DFT (r2SCAN) predicts that SnTi9O20 (C2/m, No. 12) has an average net Bader charge per Ti atom of 2.38 e, an average net Bader charge per Sn atom of 2.63 e and an average net Bader charge per O atom of -1.20 e. r2SCAN with HSE06 band edges gives the S_i defect in TiCuNaS3 (Pnma, No. 62) (under the most favorable growth conditions for the defect) (remark: further charges may be stable) an E_f(q = 0, E_F = E_VBM) of 1.44 eV. r2SCAN+rVV10 predicts that Hf2Ge (I4/mcm) has a mass per unit volume of 12.51 g/cm3, an energy above the convex hull of competing phases of -57 meV atom⁻¹, an E_coh of 6.56 eV atom⁻¹ and a D(E_F) of 0.36 per eV per atom. HSE06 with spin–orbit coupling gives electrons as charge carriers in Sn2Pt2NbSc (Pmn21, No. 31) a 300 K Seebeck coefficient when doped to 1e+18 carriers per cubic centimeter of -534 μV/K, a 300 K Seebeck coefficient when doped to 1e+19 carriers per cubic centimeter of -339 μV/K, a 300 K Seebeck coefficient when doped to 1e+20 carriers per cubic centimeter of -162 μV/K and a 300 K Seebeck coefficient when doped to 1e+21 carriers per cubic centimeter of -57 μV/K. DFT (r2SCAN) predicts that Li4YbB2O6 (Pnnm, No. 58) has an interband imaginary permittivity ε″ at 3 eV of 0.99 and an interband imaginary permittivity ε″ at 5 eV of 0.14. r2SCAN+U gives Ni6La12O25 (C222, No. 21) a stiffness coefficient c11 of 185 GPa, a stiffness coefficient c12 of 109 GPa, a stiffness coefficient c13 of 125 GPa, a stiffness coefficient c22 of 242 GPa, a stiffness coefficient c23 of 111 GPa and a stiffness coefficient c33 of 213 GPa. DFT (r2SCAN) predicts that SrNaBr3 (R-3, No. 148) has a G of 7 GPa and a modulus of elasticity in tension of 19 GPa. r2SCAN with spin–orbit coupling gives RbTlZnF6 (P312) a valence-band spin splitting Δ_v of 8 meV and a spin splitting of the conduction band of 0.00 meV. DFT (r2SCAN) gives ZrV2 (P63/mmc) an average Bader volume of Zr of 16.6 Å^3 and an average Bader volume of V of 17.2 Å^3. r2SCAN+rVV10 shifted to the HSE06 gap predicts that DyPbTlCl6 (P-31c, No. 163) has a long-wavelength limit of the optical refractive index n_∞ of 1.87, a high-frequency dielectric constant of 3.48, a refractive index at a wavelength of 589 nm of 1.92, a birefringence in the long-wavelength limit of 0.051, a birefringence value (Δn) at λ = 589 nm of 0.056 and an Abbe number V_d of 25. DFT (r2SCAN) predicts that TaPt9Al2 (P4/mmm) has a tantalum electric field gradient (EFG) asymmetry parameter of 0.00, a V_zz at the Al nucleus of 0.13 ×10²¹ V/m² and an aluminum electric field gradient (EFG) asymmetry parameter of 0.00. DFT-PBEsol gives CaMg2Sb2 (P-3m1) (at 4 GPa) a calculated smallest valence-to-conduction band gap at the same k-point of 1.405 eV. r2SCAN+U+rVV10 gives BiNi2AlO6 (R3) a formation energy of -1.67 eV atom⁻¹. hybrid DFT (HSE06) gives AuPO4 (C2/c) a calculated E_g of 3.64 eV. DFT (r2SCAN) gives ZrSc3C3N (Pm-3m, No. 221) an atomic volume of 12.5 Å³/atom. DFT (r2SCAN) gives PtPd4Mg (Cmmm, No. 65) a ρλ figure of merit along the worst transport axis of 12.5 ×10⁻¹⁶ Ω m².